Simulation summary

Formula, Symmetry, Theory, Result
Sb2Sc5N7, "I-4m2, #119", DFT-PBEsol, cell volume (28 atoms) 427.6 Å³
marcasite FeTe2, Pnnm, DFT (LDA), volume of the unit cell 122.9 Å³; number of atoms in the cell 6